Simulation summary

InF (No. 57)
functional: r2SCAN+rVV10
average volume of indium atoms by Bader partitioning: 24.5 Å^3
average volume of fluorine atoms by Bader partitioning: 13.1 Å^3

Ir2Pt (No. 139)
functional: r²SCAN
average volume of iridium atoms by Bader partitioning: 14.3 Å^3
average volume of platinum atoms by Bader partitioning: 15.2 Å^3